Computed values

At the DFT-HSE06 level, a random alloy of CuAl0.25B0.75Se2 [I-42d] shows a calculated band gap with spin-orbit coupling of 2.50 eV.
According to DFT-r2SCAN, triclinic Sr2La2MgTi3O12 [P1] has a lattice thermal conductivity in its best direction at 300 K by the Boltzmann equation in r2SCAN of 2.64 W/(m K).
According to r2SCAN+U, K2Sr2NpO6 [C2/m] has a quadrupole coupling size (Sr) of 64.5 MHz and a highest NQR line (Sr) of 10.7 MHz.
At the DFT-r2SCAN level, a substitutional beryllium impurity at the iron site (Be_Fe) (12-fold site) in epsilon-Fe5Al8 (sublattice concentration 1/10) shows a density of states within about 0.4 eV of the Fermi level of 0.408 states/eV per atom, a spin polarisation near the Fermi level of -26.11 %, a net spin moment of the cell of 15.14 μB and a largest spin moment on one atom of 2.302 μB.
At the DFT-PBEsol level, rock-salt TaC [Fm-3m] (+1.6% biaxial strain in the (110) plane) shows a resistivity at 300 K of 17.4 μΩ cm. Measurements on unstrained TaC (Fm-3m) find a resistivity of 25 μΩ cm (298 K).
At the DFT-r2SCAN level, cubic Ti4P3 [I-43d] shows a vibrational free energy (50 K) of 47 meV/atom, a vibrational free energy (100 K) of 46 meV/atom, a vibrational free energy (200 K) of 36 meV/atom, a vibrational free energy (298 K) of 16 meV/atom, a vibrational free energy (600 K) of -85 meV/atom and a vibrational free energy (1000 K) of -276 meV/atom.
According to MACE-MPA-0 (machine-learned potential), Ni5Mn3 [I4/mmm] has a volume of 12.0 Å³ per atom.
According to DFT-r2SCAN, cubic LiYPdSn [F-43m] has a lattice constant a of 6.715 Å, a density of 7.040 g/cm³ and a mean distance to the nearest neighbour of 2.908 Å.
According to DFT-r2SCAN, tetragonal ThRu2Si2 [I4/mmm] has an electrons per atom (filled shells, Th 6d) of 2.7, a band centre from the Fermi level (filled shells, Th 6d) of -2.98 eV, an electrons per atom (filled shells, Th 5f) of 0.5, a band centre from the Fermi level (filled shells, Th 5f) of -2.10 eV, an electrons per atom (filled shells, Ru 4d) of 7.5 and a band centre from the Fermi level (filled shells, Ru 4d) of -2.65 eV.
According to DFT-HSE06, orthorhombic Hf2NbO2N3 [Cmcm] has a calculated band gap of 2.58 eV.
According to DFT-r2SCAN, orthorhombic RhUS3 [Pnma] has a shear modulus of 44.1 GPa, a Young's modulus of 116 GPa, a Poisson ratio of 0.31, a density of 7.77 g/cm³, a hydrostatic bulk modulus of 102 GPa and a universal anisotropy index of 0.33.
At the DFT-r2SCAN level, monoclinic Na2ZnB6O11 [C2/c] shows a mean Bader basin volume (Na) of 8.5 Å³, a mean Bader basin volume (Zn) of 12.0 Å³, a mean Bader basin volume (B) of 1.4 Å³ and a mean Bader basin volume (O) of 15.6 Å³.
According to DFT-r2SCAN, Ca2Rh2Zn15 [R-3m] has a mean Bader basin volume (Ca) of 13.8 Å³, a mean Bader basin volume (Rh) of 18.8 Å³ and a mean Bader basin volume (Zn) of 15.4 Å³.
At the r2SCAN+rVV10 level, Ba2ZnSnS5 [Cmc21] (at 600 K) shows a cubic forces at classical thermal displacements percent of harmonic of 29, a four phonon percent of heat carrying phonons scattering of 13 and a tunnelling percent of conductivity of 26.
According to MS2, MAX-phase Ti2AlN has a calculated band gap of 0.00 eV. When it is measured, the band gap is 0 eV (MAX phase, a metal, no gap).
At the DFT-HSE06 level, a fluorine-on-oxygen antisite (F_O) in strontium vanadate fluorapatite (Sr5V3O12F) (12i position, fractional coordinates 0.09, 0.34, 0.57) shows a transition level above valence band (+1/0) of 3.40 eV and a transition level below conduction band (+1/0) of 2.26 eV.
At the DFT-HSE06 level, triclinic Cd2HgS2Se [P1] shows a lowest optical phonon at the zone centre (negative if imaginary) of 26.76 cm⁻¹.
According to DFT-r2SCAN, tetragonal Sr2Nb5O9 [P4/mmm] (face: (0 0 1)) has a surface energy of the lowest termination of (001) of 0.92 J/m² and a work function of the lowest termination of (001) of 2.99 eV.
At the DFT-r2SCAN level, orthorhombic SrO3 [Aea2] shows a largest Pockels coefficient of 2.99 pm/V, a largest n3r of 13.7 pm/V and a largest n3r over the permittivity along the field of 2.08 pm/V.
At the DFT-r2SCAN level, tetragonal LaNiPdSn2 [P4/nmm] shows an energy of formation of -0.73 eV per atom.
According to DFT-r2SCAN, orthorhombic RuIr [Pmmn] has an interband ε2 (3 eV) of 29 and an interband ε2 (5 eV) of 8.8.
According to DFT-r2SCAN, rhombohedral Sr2NCl [R-3m] (with the lattice vectors of Ba2NCl) has a calculated smallest direct gap of 1.953 eV.
According to TM, rhombohedral Ba2SrSi6 [R-3] has a density of states within about 0.4 eV of the Fermi level of 0.328 states/eV per atom and an energy of mixing from BaSi2 and SrSi2 in the P-3m1 structure of 6.706 meV/atom.
According to DFT-r2SCAN, hexagonal Cs2Pb2(CO3)TeF2 [P-6m2] has an energy of formation of -1.81 eV per atom.